PET-OMat-S (machine-learned potential) gives CuAg$_{3}$ (I4/mmm) a volume of the unit cell (Z = 2) of 131.0 Å³.